Calculated properties

compound; symmetry; functional; result
Na2Cr2PaS6; C2/m; DFT (r2SCAN); density of states at the Fermi level with spin-orbit coupling 0.40 per eV per atom
Sr3Ag4Sn2; C2/m; DFT (r2SCAN); density of states at the Fermi level with spin-orbit coupling 0.58 per eV per atom
Ni5GaBi; P4/mmm; DFT (r2SCAN); density of states at the Fermi level with spin-orbit coupling 0.52 per eV per atom
ScAuIn; P-62c; DFT (r2SCAN); density of states at the Fermi level with spin-orbit coupling 0.24 per eV per atom
Pt6ZnGa8; R-3; DFT (r2SCAN); density of states at the Fermi level with spin-orbit coupling 0.22 per eV per atom
Ba7BiTe5; Cmcm; r2SCAN+rVV10; density of states at the Fermi level with spin-orbit coupling 0.17 per eV per atom
Mg2Ir5CuB2; P4/mbm; DFT (r2SCAN); "density of states at the Fermi level with spin-orbit coupling 0.46 per eV per atom; atomization energy per atom with SOC 5.56 eV atom⁻¹"
Ir2Ga; P2/m; DFT (r2SCAN); density of states at the Fermi level with spin-orbit coupling 0.50 per eV per atom
BaPt4Ga6; P-6m2; DFT (r2SCAN); density of states at the Fermi level with spin-orbit coupling 0.36 per eV per atom
UBC; Cmcm; DFT (r2SCAN); density of states at the Fermi level with spin-orbit coupling 0.86 per eV per atom
Ni2RhIr; I-4m2; DFT (r2SCAN); "density of states at the Fermi level with spin-orbit coupling 1.18 per eV per atom; atomization energy per atom with SOC 5.19 eV atom⁻¹"
Y2Ga2Sn; P4/mbm; DFT (r2SCAN); density of states at the Fermi level with spin-orbit coupling 0.32 per eV per atom
Ba2PtAuN; P4/mmm; r2SCAN+rVV10; density of states at the Fermi level with spin-orbit coupling 0.43 per eV per atom
Co2SnAs; P21/c; DFT (r2SCAN); density of states at the Fermi level with spin-orbit coupling 0.10 per eV per atom
Cr2ZrTaO8; Cmmm; DFT (r2SCAN); "density of states at the Fermi level with spin-orbit coupling 0.27 per eV per atom; atomization energy per atom with SOC 6.40 eV atom⁻¹"
Sc4AuSiN; Cmcm; DFT (r2SCAN); density of states at the Fermi level with spin-orbit coupling 0.44 per eV per atom